SnPb4SeTe4 (space group R-3m, No. 166) was studied in PET-OMat-S (machine-learned potential), where its formation energy from the elements equals -0.42 eV/atom.